Calculated properties

Within r²SCAN, Sr2In3Ga4Al in P-4m2 is found to have a field gradient Vzz (Sr) of 1.59 ×10²¹ V/m², a field gradient's asymmetry (Sr) of 0.21, a quadrupole coupling size (Sr) of 11.7 MHz, a highest NQR line (Sr) of 1.95 MHz, a field gradient Vzz (Al) of -1.79 ×10²¹ V/m² and a field gradient's asymmetry (Al) of 0.00.

the magnesium scandium protactinium sulfide Mg2ScPaS6 in No. 146 was studied in r²SCAN, where its nearest neighbours (Mg–S) equals 2.54 Å, its nearest neighbours (Sc–S) equals 2.57 Å and its nearest neighbours (Pa–S) equals 2.64 Å.

Interstitial H in Tl3PmCl6 in P21/c was studied in the study of a defect in HSE06 (in r2SCAN+rVV10's lattice) (remark: 4f levels left out), where its defect's acceptor level by HSE06, above the valence-band top equals 2.71 eV, its defect's deepest level by HSE06, from the nearer band edge equals 2.02 eV, its interstitial hydrogen's donor level below the conduction-band bottom, by HSE06 equals 2.02 eV and its formation energy of interstitial H⁺ at the valence-band top, from H2 gas, by HSE06 equals -0.72 eV.

Within r²SCAN, the calcium iron silicide CaFeSi in No. 129 is found to have a Neel temperature of 297 K, a mean field temperature of 512 K, a Curie Weiss temperature of -668 K, a magnon bandwidth of 333 meV, a fastest magnon speed of 100 km/s and a slowest magnon speed of 23 km/s.

the Ba-Ni compound Ba2Ni3 in No. 164 was studied in r2SCAN+rVV10, where its density equals 5.50 g/cm³.

PbBi6O4(PO4)4 in No. 2 was studied in r²SCAN, where its electron density of states mass equals 1.9 m_e, its effective density of conduction states at 300 K equals 6.5e+19 per cm³, its distance to the next conduction band equals 0.33 eV, its hole mass equals 4.7 m_e, its hole density of states mass equals 4.5 m_e and its effective density of valence states at 300 K equals 2.4e+20 per cm³.

the strontium silver lithium silicide SrAgLiSi2 in No. 119 was studied in GGA-PBEsol, where its lowest optical phonon at the zone centre (negative if imaginary) equals 109.5 cm⁻¹, its resistivity from phonons at 300 K (in the basal plane) equals 16.73 μΩ cm, its resistivity from phonons at 300 K (along c) equals 11.73 μΩ cm, its electron-phonon coupling constant λ equals 0.293 and its electrons' mean free path at 300 K equals 11.11 nm.

hydroxyl topaz (Al2SiO4(OH)2) in No. 62 was studied in vdW-DF3-opt2, where its lattice constant a equals 9.004 Å, its lattice constant b equals 8.560 Å and its lattice constant c equals 4.678 Å.